* AlB2N3 (space group Cmcm): rev-vdW-DF2 unit cell volume 251.2 Å³, number of formula units Z 4